Simulation summary

scheelite-type scandium vanadate was studied in PBEsol+U, where its unit-cell volume equals 247.1 Å³ and its number of atoms in the cell equals 24.
Within PBEsol, β-germanium nitride in P6₃/m, no. 176 is found to have a unit cell volume (14 atoms) of 173.4 Å³.
Hf₂TiNi₂Pd₂As₄ in Pm, no. 6 was studied in r2SCAN, where its cell volume (Z = 1) equals 180.9 Å³.
RuRhSn₄ in I422, no. 97 was studied in SevenNet-0 (machine-learned potential), where its volume of the unit cell equals 243.4 Å³ and its number of atoms in the cell equals 12.
Within r2SCAN, Ti₂ON in P6₃/mmc, no. 194 is found to have a cell volume of 77.76 Å³ and a number of formula units Z of 2.
cubic pyrochlore cadmium pyroniobate was studied in PBEsol, where its cell volume equals 1115 Å³ and its number of formula units Z equals 8.
Within PBEsol, LuVF₆ in Fm3̄m, no. 225 is found to have a conventional cell volume (Z = 4) of 535.2 Å³.
Within r²SCAN+rVV10, PtTi₂O₆ in P3̄1m, no. 162 is found to have a conventional cell volume of 104.2 Å³ and a number of formula units Z of 1.
α-tantalum was studied in PBEsol, where its conventional cell volume (2 atoms) equals 35.39 Å³ and its volume per atom equals 17.70 Å³.
Within HSE06, RbCuSe in P6₃/mmc, no. 194 is found to have a unit-cell volume (6 atoms) of 159.8 Å³.
CuPdO₂ in I4₁/amd, no. 141 was studied in r²SCAN+U, where its unit-cell volume (Z = 8) equals 373.8 Å³ and its volume per atom equals 11.68 Å³.
Ta4NiP in P4/mcc was studied in r2SCAN, where its volume of the conventional unit cell (Z = 2) equals 185.0 Å³ and its volume per atom equals 15.42 Å³.
Within LDA, CoNiSi₄ in P4/mmm, no. 123 is found to have a unit cell volume (Z = 1) of 73.96 Å³.
Within PBE, zincblende aluminum antimonide is found to have a unit cell volume of 242.0 Å³ and a number of formula units Z of 4.
LiCaAlF6 in P-31c was studied in vdW-DF, where its volume of the conventional unit cell equals 224.6 Å³ and its number of atoms in the cell equals 18.
SrSc₂HfO₆ in R3, no. 146 was studied in HSE06, where its unit-cell volume (hexagonal axes) equals 385.7 Å³ and its number of atoms in the cell equals 30.
Nb₃W₂Mo₄ in P3̄m1, no. 164 was studied in HSE06, where its volume of the conventional unit cell (Z = 1) equals 145.4 Å³ and its volume per atom equals 16.15 Å³.
Within LDA, InGaPAs in R3m, no. 160 is found to have a volume of the conventional unit cell (hexagonal axes) of 281.5 Å³ and a number of formula units Z of 3.
Within HSE06, ScSiNO₂ in Imma, no. 74 is found to have a cell volume (Z = 4) of 176.0 Å³.
Within PBEsol, IrCu3 in I4/mmm is found to have a volume of the unit cell (8 atoms) of 97.33 Å³.
Within rVV10, ScGeTe₃ in P3̄1m, no. 162 is found to have a cell volume (10 atoms) of 318.4 Å³.
Within PET-OMAD-S (machine-learned potential), ScAsGa₄Al₂N₈ in I4̄m2, no. 119 is found to have a unit cell volume (32 atoms) of 381.3 Å³.
Within r2SCAN, AgZn₂AlTe₄ in I4̄2m, no. 121 is found to have a conventional cell volume (Z = 2) of 474.2 Å³.
Within r²SCAN+rVV10, C₉H₁₁FN₆O₂ in P1̄, no. 2 is found to have a conventional cell volume of 526.1 Å³ and a number of atoms in the cell of 58.
MgMoSe₄ in C2/c, no. 15 was studied in r²SCAN+rVV10, where its unit cell volume equals 587.6 Å³ and its number of formula units Z equals 4.
Within r²SCAN+U+rVV10, CsNiI₃ in P6₃/mmc, no. 194 is found to have a volume of the conventional unit cell (Z = 2) of 370.1 Å³.
Within r2SCAN, CaHF (calcium hydride fluoride) in P4/nmm, no. 129 is found to have a cell volume V (6 atoms) of 80.16 Å³.
Within r2SCAN, TiRuNiSi₃ in Pm, no. 6 is found to have a volume of the conventional unit cell of 156.5 Å³ and a number of atoms in the cell of 12.
PbGe3 in P-4m2 was studied in r²SCAN+rVV10, where its unit cell volume equals 107.0 Å³ and its number of formula units Z equals 1.
Within PBEsol, Mg₂PbHg₂Te₅ in R3m, no. 160 is found to have a unit cell volume (hexagonal axes) of 1084 Å³, a number of formula units Z of 3 and a volume per atom of 36.13 Å³.
Within PBEsol, KAsF₆ (potassium hexafluoroarsenate) in R3̄, no. 148 is found to have a volume of the unit cell (hexagonal axes) of 344.2 Å³ and a number of atoms in the cell of 24.
Hf2AgNi in Amm2 was studied in SevenNet-0 (machine-learned potential), where its unit-cell volume (Z = 2) equals 145.3 Å³.